Computed values

Within r2SCAN, neutral V_Sc in Sn6Mn6Sc (#191) (Sc-rich) is found to have a formation energy without structural relaxation of 2.28 eV and a change in total magnetic moment of 0.5 μ_B.
Cd2HgSSe2 (#156) was studied in r2SCAN, where its lowest optical phonon frequency at Γ (imaginary shown as negative) equals -94.72 1/cm.